| formula | space group | method | volume of the unit cell [Å³] | number of atoms in the cell | volume per atom [Å³] |
|---|---|---|---|---|---|
| Ba2SrTi3O9 | Pm | MACE-MPA-0 (machine-learned potential) | 196.3 | 15 | 13.09 |